We ran r2SCAN + spin-orbit coupling on Pt$_{2}$BaS$_{3}$ (P4$_{1}$2$_{1}$2) (remark: The undoped crystal's own electrons and holes change the coefficient by 10 μV/K or more up to 10¹⁸ per cm³ at 900 K, and the second set's often at heavier doping and lower temperature too. Those values hang on the gap, and on giving electrons and holes the same relaxation time. r2SCAN usually makes a gap too narrow) and found that its undoped c-axis Seebeck coefficient at 600 K is -766 μV K⁻¹ and its undoped c-axis Seebeck coefficient at 900 K is -638 μV K⁻¹.
When a freestanding sheet of InSb$_{2}$Se is calculated with r2SCAN+D4, the density of states within about 0.2 eV of the Fermi energy is 0.582 states/eV per atom.
We ran MACE-MPA-0 (machine-learned potential) on Bi$_{3}$Mg$_{4}$K (R$\bar{3}$m) and found that its cell volume per atom is 33.5 Å³ per atom.
When Pt$_{2}$La (Cmcm) is calculated with r2SCAN meta-GGA, the shear modulus μ is 35.9 GPa, the Young's modulus is 98.7 GPa, the transverse contraction ratio is 0.37, the ρ is 13.8 g/cm³, the modulus of hydrostatic compression is 131 GPa and the universal anisotropy index (5G_V/G$_{R}$ + K$_{V}$/K$_{R}$ − 6) is 1.3.
We ran r2SCAN meta-GGA on Ga$_{2}$Mg$_{6}$Sr (P4/mmm) and found that its Sr 4d contribution to N(E$_{F}$) in states per eV per Sr atom is 0.38, its Ga 4s contribution to N(E$_{F}$) in states per eV per Ga atom is 0.055 and its Ga 4p contribution to N(E$_{F}$) in states per eV per Ga atom is 0.53.
When K$_{2}$U$_{3}$O$_{20}$I$_{4}$ (P$\bar{1}$) is calculated with r2SCAN meta-GGA, the potassium 3p occupation number per atom is 6.0, the band center ε_3p − E$_{VBM}$ of occupied K states is -11.02 eV, the uranium 6d occupation number per atom is 1.7, the band center ε_6d − E$_{VBM}$ of occupied U states is -3.31 eV, the uranium 5f occupation number per atom is 2.6 and the band center ε_5f − E$_{VBM}$ of occupied U states is -1.82 eV.
When AuSrBa$_{3}$ (Cm) is calculated with r2SCAN meta-GGA, the C$_{44}$ is 8.1 GPa, the C$_{55}$ is 5.8 GPa, the C$_{66}$ is 4.8 GPa, the C$_{15}$ is -1.3 GPa, the C$_{25}$ is -0.3 GPa and the C$_{35}$ is 1.0 GPa.
We ran r2SCAN meta-GGA on TaLaCa$_{2}$N$_{4}$ (Pmn2$_{1}$) (at T = 600 K) and found that its lattice thermal conductivity is 4.5 W/(m·K), its isotope-pure lattice thermal conductivity (LTC) is 4.6 W/(m·K), its phonon thermal conductivity for a grain size of 100 nm is 3.2 W/(m·K), its lattice contribution to the thermal diffusivity is 2.1 mm²/s, its isochoric heat capacity Cv is 2.20 MJ/(m³ K) and its anharmonic phonon linewidth as a percentage of phonon frequency (weighted by heat capacity) is 3.0.
We ran r2SCAN+rVV10 on PtSn$_{2}$(110) on a PrAlO$_{3}$(10$\bar{1}$4) substrate and found that its shortest nearest-neighbour distance across the interface is 2.24 Å and its interface dipole potential step ΔV is 0.68 eV.
We ran r2SCAN+rVV10 with HSE06 band edges on the MgO(100)/Ba$_{2}$ZnAs$_{2}$(010) interface and found that its valence-band offset (MgO minus Ba$_{2}$ZnAs$_{2}$) is -3.31 eV and its conduction-band offset (MgO minus Ba$_{2}$ZnAs$_{2}$) is 2.27 eV.
We ran r2SCAN meta-GGA on MoWTa$_{2}$ (Fm$\bar{3}$m) and found that its cell volume per atom is 16.7 Å³ per atom.
We ran r2SCAN meta-GGA on RbN2 (Immm) and found that its maximum on-site magnetic moment is 0.14 Bohr magnetons, its spontaneous magnetization is 0.00 T and its energy advantage of parallel spin alignment over the best alternative arrangement is -17.4 meV per magnetic atom.
When ZnPd$_{5}$P (P4/mmm) is calculated with r2SCAN meta-GGA (remark: without LO-TO splitting), the highest optical phonon frequency at Γ is 320 cm-1.
We ran GGA-PBEsol on BiSc$_{4}$Te$_{2}$S (Pmmm) and found that its calculated E$_{g}$ is 0.00 eV.
When the point defect N$_{i}$ in a-Al$_{2}$MgO$_{4}$ is calculated with HSE06 hybrid DFT (remark: this method missed its lab check; a learned potential made the glass; often inside a band), the std. dev. over sites, vertical level vs. VBM, 0 → -1 is 0.50 eV and the std. dev. over sites, vertical level vs. VBM, -2 → -3 is 0.34 eV.
When Sn$_{2}$SeS$_{3}$ (R$\bar{3}$m) is calculated with r2SCAN+rVV10, the in-plane (ab) hole effective mass is 1.5 m_0 and the m$_{h}$* (∥ c) is 0.70 m_0.